First-principles data

crystal, symmetry, method, bulk over shear modulus, longitudinal sound speed [km/s], transverse sound speed [km/s], mean sound speed [km/s], Debye temperature [K], minimum lattice thermal conductivity [W/(m K)]
Co(C₂H₈N₂)(C₂O₄), P1̄, r2SCAN+rVV10, 2.36, 5.12, 2.67, 2.98, 437, 1.4